{"formula": "Pd₁₃Te₃", "sg": "Fd3̄m, No. 227", "xc": "r²SCAN", "ε1 at 633 nm": -6.0, "imaginary relative permittivity (2nk) at 633 nm": 16}
{"formula": "pyrochlore Mn₂Sc₂O₇", "xc": "r2SCAN+U", "electron DOS effective mass [m_0]": 0.99, "effective density of states at the conduction band edge at 300 K [cm^-3]": 2.5e+19, "energy offset of the next same-spin conduction band [eV]": 0.00, "ΔE from CBM to opposite-spin CBM [eV]": 1.06, "effective hole mass [m_0]": 1.3, "density of states effective mass of holes [m_0]": 3.0}
{"formula": "Ca₂NbO₃N", "sg": "Cmc2₁, No. 36", "xc": "r²SCAN", "remark": "signs depend on the cell's orientation", "r33 (electronic contribution) [pm/V]": 3.72, "r13 (electronic contribution) [pm/V]": 1.02, "r23 (electronic contribution) [pm/V]": -0.37, "r51 (electronic contribution) [pm/V]": 0.83, "r42 (electronic contribution) [pm/V]": -0.36}
{"formula": "Ga₂TeSe₂", "sg": "I4₁md, No. 109", "xc": "r2SCAN+rVV10", "modulus of rigidity [GPa]": 20, "modulus of elasticity in tension [GPa]": 48}
{"formula": "Fr₃LaBi₂O₆", "sg": "P3̄m1, No. 164", "xc": "r2SCAN+rVV10", "calculated electronic band gap [eV]": 3.2}
{"formula": "HfSnSSe3", "sg": "Pm", "case": "sheet, 2 layers", "xc": "r2SCAN+rVV10", "cleaving energy [J/m²]": 0.3}
{"formula": "KGd₂CuS₄", "sg": "Cmcm, No. 63", "case": "evaluated at temperature T = 600 K", "xc": "r²SCAN", "lattice thermal conductivity along the a axis [W/mK]": 2.0, "lattice thermal conductivity κl in the b direction [W/mK]": 1.0, "κL,c [W/mK]": 1.2}
{"formula": "C₁₉H₁₈O", "sg": "Cc, No. 9", "xc": "r2SCAN+rVV10", "E_above_hull [meV/atom]": 197, "cohesive energy Ec [eV/atom]": 5.06, "crystal density [g/cm³]": 1.26}
{"formula": "Nb₃SBr₇", "sg": "P3m1, No. 156", "xc": "r2SCAN+rVV10", "electron effective mass m* [m_0]": 3.20}
{"formula": "Na₂MnSiSe₄", "sg": "P4̄, No. 81", "xc": "PBEsol", "remark": "doubtful: it relaxed to a cell whose proportions differ from the given one's by over 8%", "ΔHf [eV/atom]": -0.7}
{"formula": "K3Ac3PaS8", "sg": "R-3m", "xc": "r2SCAN+rVV10", "average volume of potassium atoms by Bader partitioning [Å3]": 22.0, "average volume of actinium atoms by Bader partitioning [Å3]": 25.5, "average volume of protactinium atoms by Bader partitioning [Å3]": 20.6, "average volume of sulfur atoms by Bader partitioning [Å3]": 37.3}
{"formula": "Ta2OsB2", "sg": "P4/mnc", "xc": "r²SCAN", "average partial charge on tantalum by Bader partitioning [e]": 1.51, "average partial charge on osmium by Bader partitioning [e]": -0.95, "average partial charge on boron by Bader partitioning [e]": -1.03}
{"formula": "B₂CS", "sg": "I4̄2d, No. 122", "case": "boron self-interstitial, in the growth limit that most favours this defect", "xc": "r2SCAN with HSE06 band edges", "remark": "further charges may be stable", "formation energy at the VBM for charge state -1 [eV]": 8.35}
{"formula": "Hf₂TiVO₈", "sg": "Pmmm, No. 47", "xc": "SevenNet-l3i5 (machine-learned potential)", "mean atomic volume [Å³ per atom]": 12}
{"formula": "Cu4ZrSe4", "sg": "I-42m", "xc": "r²SCAN", "average partial charge on copper by Bader partitioning [e]": 0.35, "average partial charge on zirconium by Bader partitioning [e]": 1.76, "average partial charge on selenium by Bader partitioning [e]": -0.79}
{"formula": "Mg2CuAu5", "sg": "Pbam", "xc": "r²SCAN", "colour parameter L*": 84, "redness (a*)": 6, "b*": 4, "CIELAB chroma C*": 7}
{"formula": "CaMn₂As₂", "sg": "I4/mmm, No. 139", "xc": "r²SCAN", "site-averaged Mn spin moment (incl. induced contributions) [μB]": 4.34}
{"formula": "Mg₆ZrBi", "sg": "Amm2, No. 38", "xc": "r²SCAN", "reflection dip wavelength λ_dip [nm]": 560, "minimum reflectance of the dip [%]": 61}
{"formula": "Ba4HfRu3O12", "sg": "R-3m", "case": "99Ru Mössbauer spectrum", "xc": "r²SCAN", "⟨δ⟩ relative to Ru metal [mm/s]": -0.25}
{"formula": "MgZrZn₁₁", "sg": "C2/m, No. 12", "xc": "r²SCAN", "free-carrier plasma energy without interband screening [eV]": 4.87, "lowest principal unscreened plasma frequency [eV]": 4.43, "lowest bulk plasmon energy [eV]": 12.92, "solar absorptivity of the opaque material [%]": 37, "VLT (10 nm film) [%]": 11, "spectral width of the hyperbolic regime [eV]": 0.00}
{"formula": "ScAl₃(100) on top of SrAl₄O₇(100)", "xc": "r2SCAN+rVV10", "minimum interfacial distance [Å]": 1.85, "interfacial dipole shift [eV]": 2.15}
{"formula": "BaIrSnGe", "sg": "P4/nmm, No. 129", "xc": "r²SCAN", "plasma frequency [eV]": 4.85, "root mean square (RMS) electron velocity on the Fermi surface [×10⁵ m/s]": 8.08, "ρ0λ product [×10⁻¹⁶ Ω m²]": 20.5, "smallest intraband plasma frequency [eV]": 1.42, "plasma frequency along the direction where it is highest [eV]": 5.85, "resistivity scaling figure of merit ρλ for the best axis [×10⁻¹⁶ Ω m²]": 14.7}
{"formula": "ordered Na₀.₂₅Li₀.₇₅NH₂", "sg": "I4̄, No. 82", "case": "positive charge carriers (holes)", "xc": "HSE06+SOC", "thermoelectric power at 600 K and a carrier density of 1e+18 cm⁻³ [μV/K]": 862, "thermoelectric power at 600 K and a carrier density of 1e+19 cm⁻³ [μV/K]": 664, "thermoelectric power at 600 K and a carrier density of 1e+20 cm⁻³ [μV/K]": 466, "thermoelectric power at 600 K and a carrier density of 1e+21 cm⁻³ [μV/K]": 266}
{"formula": "BaTiO3/BiScO3 on BiScO3(001)", "xc": "a dielectric-dependent hybrid+SOC", "ΔEv (first layer relative to the second layer) [eV]": -0.586, "calculated Eg(first layer) [eV]": 3.14, "calculated Eg(second layer) [eV]": 3.49}